First-principles data

crystal & symmetry & system & functional & median phonon MFP for thermal transport [nm] & median v$_{g}$ (heat carriers) [km/s] & median τ$_{ph}$ (heat carriers) [ps] \\
\hline
MnFe4SiB2 & I4/mcm & at 300 K & DFT (r2SCAN) & 48 & 3.7 & 13 \\
Rb2CuVS4 & Fddd & at 300 K & r2SCAN+rVV10 & 8.9 & 1.9 & 5.0 \\